Calculated properties

Crystal, Space group, Theory, Result
Ga4MgP4S, "R3m, no. 160", PBEsol, volume of the conventional unit cell (hexagonal axes) 619.1 Å³; number of formula units Z 3; volume per atom 20.64 Å³
ZnPbSSe, "Pmm2, no. 25", PBE, volume of the conventional unit cell 106.4 Å³; number of atoms in the cell 4
KCs2OBr, "P4/mmm, no. 123", HSE06, volume of the conventional unit cell 179.7 Å³; number of formula units Z 1
Ta4Mn3Ba8O24, "P-3m1, no. 164", r²SCAN+U, volume of the conventional unit cell (39 atoms) 526.1 Å³
SrCa3Ni13, R3m, r2SCAN, volume of the conventional unit cell (hexagonal axes) 752.8 Å³; number of atoms in the cell 51
protactinium oxytribromide (PaOBr3), "C2/m, no. 12", r²SCAN+rVV10, volume of the conventional unit cell (Z = 4) 575.0 Å³; volume per atom 28.75 Å³
selenium (Se), "C2, no. 5", PBE+D3(BJ), volume of the conventional unit cell (6 atoms) 146.7 Å³; volume per atom 24.44 Å³
zinc-blende HgSe, F-43m, vdW-DF3-opt1, volume of the conventional unit cell (Z = 4) 235.0 Å³
Pt3RbCsS4, "Fmm2, no. 42", r2SCAN, volume of the conventional unit cell (36 atoms) 954.8 Å³
Al2InPSb2, "Cm, no. 8", HSE06, volume of the conventional unit cell (12 atoms) 335.7 Å³; volume per atom 27.97 Å³
RhAgCs2Cl6, "P4/mmm, no. 123", r²SCAN+rVV10, volume of the conventional unit cell (Z = 1) 259.3 Å³
NiPdZn2As2, P-4m2, r2SCAN, volume of the conventional unit cell 96.39 Å³; number of formula units Z 1
AuZn2, Fm-3m, PET-MAD-S 1.6 (machine-learned potential), volume of the conventional unit cell (12 atoms) 221.7 Å³
ZnBeSe2, P3m1, r2SCAN, volume of the conventional unit cell 79.84 Å³; number of formula units Z 1; volume per atom 19.96 Å³
GeTe, F-43m, HSEsol, volume of the conventional unit cell 293.4 Å³; number of formula units Z 4
AlWMo4, "C2/m, no. 12", PBEsol, volume of the conventional unit cell 182.8 Å³; number of formula units Z 2
SnSi3C2Ge2, "Pm, no. 6", optB88-vdW, volume of the conventional unit cell 130.2 Å³; number of formula units Z 1; volume per atom 16.27 Å³
HfZnIn2, C2/m, rev-vdW-DF2, volume of the conventional unit cell 158.5 Å³; number of atoms in the cell 8; volume per atom 19.82 Å³
FeClF2, P42/mnm, r2SCAN, volume of the conventional unit cell 241.0 Å³; number of formula units Z 4
Pt2NiZr, "I4/mmm, no. 139", r2SCAN, volume of the conventional unit cell 122.7 Å³; number of atoms in the cell 8
zircon-type hafnium orthosilicate, -, HSE06, volume of the conventional unit cell 259.0 Å³; number of atoms in the cell 24; volume per atom 10.79 Å³
GeGaSbS4, "R3m, no. 160", rev-vdW-DF2, "volume of the conventional unit cell (hexagonal axes, 21 atoms) 449.8 Å³"
Al6GaBAs8, P3m1, GFN1-xTB (tight binding), volume of the conventional unit cell 333.7 Å³; number of formula units Z 1
lanthanum niobate (LaNbO4), "P-4m2, no. 115", PBE, volume of the conventional unit cell 77.26 Å³; number of formula units Z 1